Ga₂Zn₃Sc₃ (space group Cmcm, No. 63) by r2SCAN meta-GGA -> Ga-site Vzz 4.36 ×10²¹ V/m², ηQ(Ga) 0.11, magnitude of e²qQ/h at the Ga site 18.0 MHz, maximum gallium nuclear quadrupole resonance (NQR) frequency 9.04 MHz
La2MgNi4Ge3 (space group P-4m2) by r2SCAN meta-GGA -> La-site Vzz -5.66 ×10²¹ V/m², ηQ(La) 0.79, magnitude of e²qQ/h at the La site 28.2 MHz, maximum lanthanum nuclear quadrupole resonance (NQR) frequency 5.63 MHz, Mg-site Vzz 0.96 ×10²¹ V/m², ηQ(Mg) 0.00
SnCr₂Rb₃Br₉ (space group P-3m1, No. 164) by r2SCAN+U+rVV10 -> Cr-site Vzz -0.09 ×10²¹ V/m², ηQ(Cr) 0.00, magnitude of e²qQ/h at the Cr site 0.335 MHz, maximum chromium nuclear quadrupole resonance (NQR) frequency 0.167 MHz, Sn-site Vzz -1.30 ×10²¹ V/m², ηQ(Sn) 0.00
Ta₁₀Ge₆C (space group P-31m, No. 162) by r2SCAN meta-GGA -> Ge-site Vzz 9.25 ×10²¹ V/m², ηQ(Ge) 0.84, magnitude of e²qQ/h at the Ge site 43.9 MHz, maximum germanium nuclear quadrupole resonance (NQR) frequency 6.87 MHz, C-site Vzz -0.12 ×10²¹ V/m², ηQ(C) 0.00
HgTeI (space group C2/m) by r2SCAN+rVV10 -> Te-site Vzz 51.5 ×10²¹ V/m², ηQ(Te) 0.54, I-site Vzz -43.5 ×10²¹ V/m², ηQ(I) 0.58, magnitude of e²qQ/h at the I site 724 MHz, maximum iodine nuclear quadrupole resonance (NQR) frequency 205 MHz
Ca3Zn2Bi4 (space group C2/m) by r2SCAN+rVV10 -> Zn-site Vzz 2.14 ×10²¹ V/m², ηQ(Zn) 0.11, magnitude of e²qQ/h at the Zn site 6.33 MHz, maximum zinc nuclear quadrupole resonance (NQR) frequency 1.89 MHz
CoCdF₆ (space group R-3, No. 148) by r2SCAN+U -> Cd-site Vzz -0.50 ×10²¹ V/m², ηQ(Cd) 0.00, Co-site Vzz 14.4 ×10²¹ V/m², ηQ(Co) 0.00, magnitude of e²qQ/h at the Co site 146 MHz, maximum cobalt nuclear quadrupole resonance (NQR) frequency 31.3 MHz
YBiHgO4 (space group C2/m) by r2SCAN meta-GGA -> Y-site Vzz 2.52 ×10²¹ V/m², ηQ(Y) 0.96, Bi-site Vzz 16.5 ×10²¹ V/m², ηQ(Bi) 0.28, magnitude of e²qQ/h at the Bi site 168 MHz, maximum bismuth nuclear quadrupole resonance (NQR) frequency 27.8 MHz
Sb₂Se (space group Cmm2, No. 35) by r2SCAN+rVV10 -> Se-site Vzz 17.7 ×10²¹ V/m², ηQ(Se) 0.24
Ti2Co5GaB2 (space group P4/mbm) by r2SCAN meta-GGA -> Ti-site Vzz 2.33 ×10²¹ V/m², ηQ(Ti) 0.30, magnitude of e²qQ/h at the Ti site 13.9 MHz, maximum titanium nuclear quadrupole resonance (NQR) frequency 2.95 MHz, Ga-site Vzz 3.07 ×10²¹ V/m², ηQ(Ga) 0.00
BiMgRaH (space group P3m1, No. 156) by r2SCAN+rVV10 -> Bi-site Vzz -13.0 ×10²¹ V/m², ηQ(Bi) 0.00, magnitude of e²qQ/h at the Bi site 133 MHz, maximum bismuth nuclear quadrupole resonance (NQR) frequency 22.1 MHz, H-site Vzz 0.26 ×10²¹ V/m², ηQ(H) 0.00
Ta₂AcCsO₇ (space group P4/mmm, No. 123) by r2SCAN meta-GGA -> Ta-site Vzz -7.18 ×10²¹ V/m², ηQ(Ta) 0.00, magnitude of e²qQ/h at the Ta site 550 MHz, maximum tantalum nuclear quadrupole resonance (NQR) frequency 118 MHz
OsNaO₂F₂ (space group P2₁/c, No. 14) by r2SCAN meta-GGA -> Na-site Vzz -0.87 ×10²¹ V/m², ηQ(Na) 0.60, magnitude of e²qQ/h at the Na site 2.18 MHz, maximum sodium nuclear quadrupole resonance (NQR) frequency 1.16 MHz
NbAgBaS₄ (space group P2₁/m, No. 11) by r2SCAN+rVV10 -> Ag-site Vzz -8.63 ×10²¹ V/m², ηQ(Ag) 0.58, Ba-site Vzz -7.50 ×10²¹ V/m², ηQ(Ba) 0.44, magnitude of e²qQ/h at the Ba site 42.8 MHz, maximum barium nuclear quadrupole resonance (NQR) frequency 22.1 MHz
Al₂ZnSc (space group Ama2, No. 40) by r2SCAN meta-GGA -> Sc-site Vzz 1.63 ×10²¹ V/m², ηQ(Sc) 0.10, magnitude of e²qQ/h at the Sc site 8.69 MHz, maximum scandium nuclear quadrupole resonance (NQR) frequency 1.86 MHz, Zn-site Vzz -2.03 ×10²¹ V/m², ηQ(Zn) 0.65
ZnRhBa₂N (space group P4/mmm, No. 123) by r2SCAN+rVV10 -> Ba-site Vzz -22.6 ×10²¹ V/m², ηQ(Ba) 0.06, magnitude of e²qQ/h at the Ba site 129 MHz, maximum barium nuclear quadrupole resonance (NQR) frequency 64.5 MHz, Rh-site Vzz -15.4 ×10²¹ V/m², ηQ(Rh) 0.00
Rb3TlBe2F8 (space group P-3m1) by r2SCAN meta-GGA -> Tl-site Vzz -10.5 ×10²¹ V/m², ηQ(Tl) 0.00, Be-site Vzz -0.166 ×10²¹ V/m², ηQ(Be) 0.00, magnitude of e²qQ/h at the Be site 0.212 MHz, maximum beryllium nuclear quadrupole resonance (NQR) frequency 0.106 MHz
AuPd₁₄Zr (space group P4/mmm, No. 123) by r2SCAN meta-GGA -> Zr-site Vzz -2.60 ×10²¹ V/m², ηQ(Zr) 0.00, magnitude of e²qQ/h at the Zr site 11.1 MHz, maximum zirconium nuclear quadrupole resonance (NQR) frequency 3.33 MHz
FeBiPb₂O₆ (space group C2/m, No. 12) by r2SCAN+U -> Pb-site Vzz -5.36 ×10²¹ V/m², ηQ(Pb) 0.22, Bi-site Vzz -7.66 ×10²¹ V/m², ηQ(Bi) 0.47, magnitude of e²qQ/h at the Bi site 78.1 MHz, maximum bismuth nuclear quadrupole resonance (NQR) frequency 12.8 MHz
InRb₃S₃ (space group C2/m, No. 12) by r2SCAN+rVV10 -> In-site Vzz 11.5 ×10²¹ V/m², ηQ(In) 0.56, magnitude of e²qQ/h at the In site 215 MHz, maximum indium nuclear quadrupole resonance (NQR) frequency 35.0 MHz
AlY₅Te₄ (space group I4/m, No. 87) by r2SCAN+rVV10 -> Al-site Vzz 0.94 ×10²¹ V/m², ηQ(Al) 0.00, magnitude of e²qQ/h at the Al site 3.33 MHz, maximum aluminum nuclear quadrupole resonance (NQR) frequency 0.999 MHz, Te-site Vzz 4.05 ×10²¹ V/m², ηQ(Te) 0.24
RbKTeF6 (space group P3) by r2SCAN meta-GGA -> Rb-site Vzz 5.53 ×10²¹ V/m², ηQ(Rb) 0.00, magnitude of e²qQ/h at the Rb site 17.8 MHz, maximum rubidium nuclear quadrupole resonance (NQR) frequency 8.92 MHz, K-site Vzz -2.38 ×10²¹ V/m², ηQ(K) 0.00
Rh₂NiMg (space group P4/mmm, No. 123) by r2SCAN meta-GGA -> Mg-site Vzz -0.27 ×10²¹ V/m², ηQ(Mg) 0.00, magnitude of e²qQ/h at the Mg site 1.32 MHz, maximum magnesium nuclear quadrupole resonance (NQR) frequency 0.397 MHz, Ni-site Vzz 1.52 ×10²¹ V/m², ηQ(Ni) 0.00
BaTi4N6 (space group Cmcm) by r2SCAN meta-GGA -> Ba-site Vzz -19.3 ×10²¹ V/m², ηQ(Ba) 0.97, magnitude of e²qQ/h at the Ba site 110 MHz, maximum barium nuclear quadrupole resonance (NQR) frequency 63.3 MHz